- Sn5Se7 (C2/m), (100) surface: r2SCAN+rVV10 surface energy per unit area 0.29 J/m²
- (210)-oriented Mn3Ge surface (No. 223): r2SCAN surface energy per unit area 1.25 J/m²
- BaZn2O3 (Immm), (011) surface: r2SCAN surface energy per unit area 0.81 J/m²
- (021)-oriented Ba3Al6Si2O16 surface (No. 5): r2SCAN surface energy per unit area 1.38 J/m²
- (11-23)-oriented V2Mo3 surface (No. 166): r2SCAN surface energy per unit area 3.37 J/m²
- (511)-oriented AgSe2 surface (No. 205): r2SCAN+rVV10 (remark: perhaps lowered by a distortion) surface energy per unit area 0.55 J/m²
- (001)-oriented beta-molybdenum digermanide surface (No. 139), outermost layer Ge, subsurface Mo: r2SCAN surface energy per unit area 1.55 J/m²
- (021)-oriented BaVN2 surface (No. 64), outermost layer VN2, subsurface BaV: r2SCAN surface energy per unit area 1.09 J/m²
- LiLa3HfTiO9 (P3c1), (10-12) surface: r2SCAN surface energy per unit area 1.09 J/m²
- (110)-oriented Pb7In16SnO40 surface (No. 42): r2SCAN surface energy per unit area 1.12 J/m²
- (0001)-oriented calcium monotelluride surface (No. 194): r2SCAN+rVV10 surface energy per unit area 0.38 J/m²
- MgSiAsP (Cc), (010) surface: r2SCAN+rVV10 surface energy per unit area 0.93 J/m²